Computed values

Crystal & Symmetry & System & Theory & Result \\
\hline
orthorhombic Al$_5$P$_3$Se$_3$ & Pmm2 & p-type carriers & r²SCAN + SOC & maximum power factor divided by relaxation time at 300 K 7.9 ×10¹⁰ W/(m K² s); maximum power factor divided by relaxation time at 600 K 16 ×10¹⁰ W/(m K² s); maximum power factor divided by relaxation time at 900 K 21 ×10¹⁰ W/(m K² s) \\
orthorhombic BiSbTe & Pnma & 600 K & r²SCAN+rVV10 & upper cut-off frequency enclosing 50% of the integrated spectral thermal conductivity κ(ω) 30 1/cm; upper cut-off frequency enclosing 90% of the integrated spectral thermal conductivity κ(ω) 109 1/cm \\